Calculated properties

## Cl6 Tl1 V1 in #148
r2SCAN+rVV10 results
V$_{zz}$ at the Tl nucleus: -5.21 ×10²¹ V/m²
η of the EFG at Tl: 0.00
V$_{zz}$ at the V nucleus: -0.29 ×10²¹ V/m²
η of the EFG at V: 0.00
magnitude of e²qQ/h at the V site: 0.366 MHz
highest ν$_{NQR}$(V): 0.078 MHz